Crystal	Symmetry	System	Functional	Remark	Result
MnFe2IrO6	P-1, triclinic	-	r²SCAN+U	-	highest magnetic moment on any atom 3.92 Bohr magnetons; μ_0M 0.00 T; energy of the lowest non-ferromagnetic order relative to the ferromagnetic state -75 meV per magnetic atom
CoNi3Al4	P4/mmm, tetragonal	-	r²SCAN	-	Co 3d electron count per atom (filled states) 8.1; band center ε_3d − E_F of occupied Co states -1.92 eV; Ni 3d electron count per atom (filled states) 9.0; band center ε_3d − E_F of occupied Ni states -2.41 eV; Al 3p electron count per atom (filled states) 2.4; band center ε_3p − E_F of occupied Al states -4.51 eV
Mg2CoAg	P4/mmm, tetragonal	same cell size and shape as Mg2PtAg	r²SCAN	doubtful	mean Fermi speed 8.423 10⁵ m/s
Ti3Se4	P6_3/m, hexagonal	C dopant on a Se site (CSe) (6-fold site), sublattice concentration 1/16	BEEF-vdW	doubtful: it includes the strain energy of another functional's geometry	substitution energy 2.0 eV
Nb2Ru3In2	R-3m, rhombohedral	-	r²SCAN	-	cell volume per atom 18 Å^3/atom
Pb2TcF8	C2/m, monoclinic	-	r²SCAN	-	Tc–F nearest-neighbor distance 1.92 Å; Pb–F nearest-neighbor distance 2.36 Å
Hf3Si2(110)/BaZnF4(010) interface	-	-	r²SCAN+rVV10 with HSE06 band edges	this method failed a lab check: a barrier's change between two metals on one substrate	n-type Schottky barrier height 0.882 eV; p-type Schottky barrier height 6.28 eV
C8H7NO3S	P2_1/m, monoclinic	-	r²SCAN+rVV10	-	average electron effective mass 7.00 m0
SrCa5Pt3Li3	Cm, monoclinic	-	r²SCAN	-	average bond length from Sr to its 6 closest atoms 3.201 Å; average bond length from Ca to its 6 closest atoms 3.073 Å
La5Sc	R32, rhombohedral	-	r²SCAN	-	ΔE_f 0.0 eV per atom
HfTa3C4	R-3m	-	r²SCAN	-	density ρ 14.00 g/cc; energy above the lowest-energy combination of other phases 2 meV atom⁻¹; cohesive energy (E_coh) 8.39 eV per atom; D(E_F) 0.27 per eV per atom
Sb2SiSe5	P-1, triclinic	-	HSE06+D3	-	cell volume per atom 25 Å^3/atom
Ta4Nb5Au	P4/mmm	-	r²SCAN	-	product of resistivity and electron mean free path along the least favourable axis 12.5 ×10⁻¹⁶ Ω m²
MgRh2IrO6	R3, rhombohedral	-	r²SCAN	-	average on-site IFC (Mg) 167 N/m; average on-site IFC (Rh) 446 N/m; average on-site IFC (Ir) 610 N/m; average on-site IFC (O) 247 N/m
SrNi2Si2	Fddd, orthorhombic	-	r²SCAN	-	Ni 3d electron count per atom (filled states) 8.9; band center ε_3d − E_F of occupied Ni states -2.50 eV; Si 3p electron count per atom (filled states) 3.2; band center ε_3p − E_F of occupied Si states -3.23 eV
Pt2CdSi	Pmmn, orthorhombic	-	r²SCAN	-	product of resistivity and electron mean free path along the least favourable axis 19.9 ×10⁻¹⁶ Ω m²
La2Rh5Zn2In	P4/mbm, tetragonal	-	r²SCAN	-	Rh–Zn nearest-neighbor distance 2.50 Å; La–Zn nearest-neighbor distance 2.81 Å; Rh–In nearest-neighbor distance 2.84 Å
TiSiC2	Pmc2_1, orthorhombic	-	SCAN	-	calculated E_g (direct) 0.946 eV
AsI2	P-1, triclinic	-	PBEsol+D3	-	cell volume per atom 32 Å^3/atom
Fe3Ni12Si	P4/mmm, tetragonal	-	r²SCAN	-	cell volume per atom 11 Å^3/atom
melt-quenched amorphous Si–Ba–O–N (34.4 at.% Si, 6.1 at.% Ba, 28.6 at.% O and 30.9 at.% N)	-	-	r²SCAN+rVV10	a learned potential made the glass; this method failed its lab check; its conductivities tend to be low	Allen-Feldman thermal conductivity at 300 K 0.812 W m-1 K-1; thermal diffusivity α at 300 K 0.457 mm²/s
ScPdGa3	Pm-3m, cubic	-	r²SCAN	-	unscreened Drude plasma frequency ħω_p 4.45 eV; lowest bulk plasmon energy 14.63 eV; total solar absorptance of an opaque surface 42 %; T_lum (film thickness 10 nm) 22 %; mean ε2 over 800–2500 nm (interband only, no Drude term) 31
Ba2MoO5	P4mm, tetragonal	-	r²SCAN	-	bulk modulus 49 GPa
Rb2BiMoO4(PO4)	Ibca, orthorhombic	for T = 300 K	r²SCAN	-	phonon frequency at 50% of cumulative κ_lat (grain size 100 nm) 73 cm-1
Sr2AgIn3	Cm, monoclinic	-	r²SCAN	-	elastic constant C46 7.2 GPa
MgCdSSe	P6_3mc, hexagonal	-	r²SCAN	-	ΔE_f -1.2 eV per atom
Co21Ni2Pt	Immm	-	EAM (force field)	-	S-wave velocity of the polycrystalline material 2.525 km s⁻¹; Debye temperature from elastic constants 377.1 K
a-NiTiP (atomic ratio Ni:Ti:P = 63:21:16)	-	-	r²SCAN	a learned potential made the glass	Kubo-Greenwood resistivity at 300 K 186 μΩ-cm
Sn5O6	P2_1/c, monoclinic	-	r²SCAN + SOC	-	S (undoped, 900 K) -277 μV/K
melt-quenched amorphous Sn–In–O (24.3 at.% Sn, 10.9 at.% In and 64.9 at.% O)	-	-	r²SCAN with HSE06's shift	a learned potential made the glass	refractive index n at λ = 633 nm 2.089
La2RuAgZn	P2_1/m, monoclinic	-	r²SCAN	-	width of the hyperbolic frequency range 0.00 eV; mean ε2 over 800–2500 nm (interband only, no Drude term) 40
ZrS2	P63mc	-	r²SCAN+rVV10	-	highest phonon frequency ω_max 352 cm-1; mean vibrational frequency 219 cm-1; Debye temperature Θ_D based on the mean phonon frequency ⟨ω⟩ 420 K; largest phonon band gap 0 cm-1; E_ZPE 40.7 meV atom⁻¹; mass-specific isochoric heat capacity at 298 K 0.434 J/g·K